crystal, symmetry, functional, result
AsS₃, P321, r2SCAN+rVV10, unit cell volume (Z = 2) 230.2 Å³
ZrGeO₄, I4₁/amd, PET-OMAD-S (machine-learned potential), volume of the unit cell 281.0 Å³; number of formula units Z 4